Simulation summary

orthorhombic Ba3TaAs3O (0 1 0) in Pnma, top layer Ba, then As, from the bulk band edges
functional: r²SCAN+rVV10
surface ionization energy: 3.4 eV

monoclinic ordered Mg0.5Cd0.5Te0.75Se0.25 (1 1 -1) in C2, top layer MgCdTeSe, then Mg, from the bulk band edges
functional: HSE06
surface ionization energy: 6.0 eV